Simulation summary

Formula	Symmetry	Case	Method	Remark	Result
ZrCoSi	P4/nmm	(100) surface plane, 9.3 Å film	PBEsol+DMFT	-	largest lasting moment of a d shell in the paramagnet 0.153 μB; largest instantaneous moment of a d shell 1.399 μB; mass enhancement of the quasiparticles 1.159
La$_2$CoGaO$_6$	R$\bar{3}$	-	r2SCAN+U	-	elastic constant (C11) 282 GPa; elastic constant (C12) 160 GPa; elastic constant (C13) 131 GPa; elastic constant (C33) 346 GPa; elastic constant (C44) 91.6 GPa; elastic constant (C14) 25.9 GPa
KPbVO$_5$	C2/c	-	r2SCAN	-	electron mass (along c) 0.55 m_e; electron mass (along b) 1.1 m_e; electron mass (normal to the bc plane) 2.5 m_e
In$_2$SnS	I$\bar{4}$2d	+0.75% uniaxial strain along [110]	PBEsol	-	lowest optical phonon at the zone centre (negative if imaginary) 37.03 cm⁻¹
MgBeSe$_2$	I$\bar{4}$2d	-	r2SCAN	-	energy above hull 44 meV/atom; cohesive energy 3.80 eV/atom; density 3.72 g/cm³
CaAuAl	Pnma	-	PBEsol + SOC	-	resistivity rise at 300 K 0.36 % per K; resistivity at 77 K 4.2 μΩ cm; resistivity of 8nm wire along best of three axes at 300 K 33 μΩ cm; current weighted mean free path at 300 K 8.8 nm; Drude lifetime at 300 K 15 fs; electronic thermal conductivity by Wiedemann Franz at 300 K 29 W/(m K)
BaYCuTe$_3$	Cmcm	Zr dopant on an Y site	r2SCAN+rVV10 with HSE06 band edges	further charges may be stable	unpaired electrons (charge +1) 0.00; unpaired electrons (charge 0) 1
AgHg$_3$SbO$_6$	R$\bar{3}$c	-	r2SCAN	-	rms displacement along one axis at 298 K (Ag) 0.268 Å; rms displacement along one axis at 298 K (Hg) 0.114 Å; rms displacement along one axis at 298 K (Sb) 0.082 Å; rms displacement along one axis at 298 K (O) 0.119 Å